Sn3PtS8 [R-3m]; PET-MAD-S 1.6 (machine-learned potential); cell volume V (hexagonal axes, 36 atoms): 827.6 Å³
hexagonal Ba5In2Ga3Bi [P-6m2, no. 187]; r2SCAN; cell volume (Z = 1): 371.1 Å³; volume per atom: 33.74 Å³